{"compound": "niobium diselenide (NbSe₂)", "space_group": "P6₃mc", "method": "PBEsol+DMFT", "maximum dynamically screened moment of a d shell in the paramagnetic state [μ_B]": 0.164, "maximum instantaneous local moment of a d shell [μ_B]": 1.707, "quasiparticle mass enhancement": 1.125}